First-principles data

r²SCAN+rVV10 predicts that Ir2Te5 (space group P1) has a volume of the conventional unit cell (Z = 4) of 677.6 Å³ and a volume per atom of 24.20 Å³.
r2SCAN predicts that GeSi3C (space group R-3m) has a unit cell volume (hexagonal axes, Z = 6) of 514.2 Å³ and a volume per atom of 17.14 Å³.
r²SCAN+rVV10 gives V2GeSi3 (space group Amm2) a unit cell volume of 156.1 Å³, a number of atoms in the cell of 12 and a volume per atom of 13.01 Å³.
PBEsol gives ScNbMo2Fe2 (space group Imm2) a volume of the unit cell of 178.6 Å³ and a number of atoms in the cell of 12.
r2SCAN predicts that Sc2PdGe (space group Fm-3m) has a volume of the conventional unit cell (Z = 4) of 293.6 Å³ and a volume per atom of 18.35 Å³.
PET-OMat-S (machine-learned potential) gives SrLaPt2Zn2 (space group P-3m1) a volume of the conventional unit cell of 141.0 Å³, a number of formula units Z of 1 and a volume per atom of 23.50 Å³.
PBE gives Sn4Ge3 (space group C2/m) a volume of the conventional unit cell (14 atoms) of 357.0 Å³.
r2SCAN gives Ta4ReRu (space group Cmmm) a unit cell volume (Z = 2) of 199.4 Å³ and a volume per atom of 16.62 Å³.
HSE06 gives rock-salt ZnO (space group Fm-3m) a unit-cell volume of 78.10 Å³ and a number of formula units Z of 4.
r2SCAN predicts that bismuth oxide fluoride (BiOF) (space group P213) has a conventional cell volume (12 atoms) of 200.2 Å³.
optB88-vdW predicts that L10 MnPd (space group P4/mmm) (remark: not the ground state) has a unit-cell volume of 30.03 Å³ and a number of formula units Z of 1.
SevenNet-0 (machine-learned potential) predicts that InTaS2Se2 (space group P21/c) has a conventional cell volume (12 atoms) of 268.3 Å³ and a volume per atom of 22.35 Å³.
PET-OMAD-S (machine-learned potential) gives LaAg (space group Pm-3m) a cell volume of 53.40 Å³ and a number of formula units Z of 1.
rigid-ion Morse (force field) predicts that magnesia (MgO) (space group R-3m) has a volume of the unit cell (hexagonal axes, Z = 24) of 461.0 Å³ and a volume per atom of 9.605 Å³.
PBE gives SrCaVO4 (space group I4mm) a unit-cell volume of 178.5 Å³ and a number of formula units Z of 2.
HSE06 gives B2 cobalt monosilicide a conventional cell volume of 21.09 Å³, a number of formula units Z of 1 and a volume per atom of 10.54 Å³.